Simulation summary

K2MgP2 (P-421m); r²SCAN+rVV10; volume of the conventional unit cell (Z = 2) 248.4 Å³
Ca4IrPt (C2/c); DFT-r2SCAN; conventional cell volume (Z = 4) 640.3 Å³